First-principles data

MoSn2 in P6222, No. 180, (10-10) surface plane, outermost layer Mo2Sn4, subsurface Sn and, on the other side, outermost layer Sn, subsurface 2 Sn / DFT-r2SCAN / averaged surface energy E_surf: 1.17 J/m2 / mean direction-averaged surface stress (tensile positive): 1.3 N/m